Calculated properties

r²SCAN predicts that hexagonal ScZnIn (P63mc, #186) has a cell volume (6 atoms) of 120.5 Å³.
r²SCAN predicts that orthorhombic WPt2Si3 (Pmc21, #26) has a cell volume V of 177.2 Å³ and a number of atoms in the cell of 12.
r2SCAN+rVV10 predicts that rhombohedral Mg2LaNbO6 (R3, #146) has a unit cell volume (hexagonal axes) of 355.6 Å³, a number of atoms in the cell of 30 and a volume per atom of 11.85 Å³.
r²SCAN predicts that tetragonal GaGe2P (I-42d, #122) has a unit cell volume (Z = 4) of 347.7 Å³.
optB86b-vdW predicts that hexagonal CrSe (P63/mmc, #194) (remark: not the ground state) has a unit cell volume (Z = 2) of 71.07 Å³.
vdW-DF3-opt2 predicts that monoclinic CoPS3 (C2/m, #12) has a conventional cell volume of 344.8 Å³ and a number of atoms in the cell of 20.
r²SCAN predicts that hexagonal ScMg6Ag (P-6m2, #187) has a volume of the conventional unit cell (Z = 1) of 174.0 Å³.
PET-MAD-S 1.6 (machine-learned potential) predicts that PbSnSTe (R3m) has a volume of the unit cell (hexagonal axes, Z = 3) of 357.5 Å³ and a volume per atom of 29.79 Å³.